Calculated properties

Calculations on VCr2B2 (P4/mbm, #127) with r2SCAN meta-GGA yield a modulus of rigidity of 213 GPa, a Young's modulus E of 517 GPa, a ν of 0.21, a volumetric mass density of 6.44 g cm⁻³, an incompressibility K of 301 GPa and an A^U of 0.02.

With r²SCAN+rVV10, we obtain for NiPt2Te6 (C2/m, #12) an interband imaginary permittivity ε″ at 0.5 eV of 21, an interband imaginary permittivity ε″ at 0.75 eV of 20, an interband imaginary permittivity ε″ at 1 eV of 21, an interband imaginary permittivity ε″ at 1.25 eV of 21, an interband imaginary permittivity ε″ at 1.5 eV of 21 and an interband imaginary permittivity ε″ at 2 eV of 22.

Calculations on ScPd2AuZn2 (P-3m1) with r2SCAN meta-GGA yield a bulk modulus of 134 GPa.

Calculations on Cs2ZrMo3O12 (C2/c) with r2SCAN meta-GGA yield an optical permittivity ε_opt of 3.02, an ionic contribution to the dielectric constant of 5.20, a refraction index of 1.74, a Δn of 0.082, a normal-incidence reflectance below the band gap of 0.073 and an α_el of 34.1 Å³ per formula unit.

With r²SCAN+rVV10 with HSE06 band edges, we obtain for PtS2 (R-3m, #166) a p-type pinning energy E_pin(p) − E_VBM of -0.16 eV and a depth of the n-type pinning level below E_C of -0.64 eV.

Calculations on CsKHfF6 (P312, #149) with DFT (PBEsol) (remark: doubtful: two programs disagree under PBEsol; without LO-TO splitting) yield a highest phonon wavenumber at q = 0 (without LO–TO splitting) of 569 cm-1.

With r2SCAN meta-GGA, we obtain for Li2PtH6 (Fm-3m, #225) (+2.4% biaxial strain parallel to (001)) a static dielectric constant of 14.

Calculations on ZnTiSb2O6 (R-3m, #166) with r²SCAN+rVV10 yield a volumetric mass density of 5.63 g cm⁻³, a signed distance to the hull of all other phases (positive above) of 219 meV/atom and a cohesive energy of 4.79 eV per atom.